First-principles data

| Compound | Case | Functional | Remark | Result |
|---|---|---|---|---|
| amorphous O0.6667Zr0.3333 | hafnium-on-zirconium substitution, ⟨…⟩ over sites | hybrid DFT (HSE06) | this method missed its lab check; a learned potential made the glass; only 1 of 6 sites gave a value | vertical level above valence band (charge +1 to 0) 2.20 eV; vertical level below conduction band (charge +1 to 0) 3.15 eV |
| amorphous O0.7143Ta0.2857 | copper at an interstitial site, ⟨…⟩ over sites | hybrid DFT (HSE06) | this method missed its lab check; a learned potential made the glass; only 2 of 6 sites gave a value | vertical level above valence band (charge -1 to 0) 2.70 eV; vertical level below conduction band (charge -1 to 0) 2.13 eV |
| amorphous O0.6Al0.4 | platinum at an interstitial site, ⟨…⟩ over sites | hybrid DFT (HSE06) | this method missed its lab check; a learned potential made the glass; often inside a band | vertical level above valence band (charge +2 to +3) -1.21 eV; vertical level below conduction band (charge +2 to +3) 6.69 eV |
| amorphous O0.6667Hf0.1667Si0.1667 | indium-on-silicon substitution, ⟨…⟩ over sites | hybrid DFT (HSE06) | this method missed its lab check; a learned potential made the glass | vertical level above valence band (charge 0 to -1) 3.16 eV; vertical level below conduction band (charge 0 to -1) 2.80 eV; vertical level above valence band (charge -2 to -1) 2.77 eV; vertical level below conduction band (charge -2 to -1) 3.17 eV; vertical level above valence band (charge -3 to -2) 2.70 eV; vertical level below conduction band (charge -3 to -2) 3.24 eV |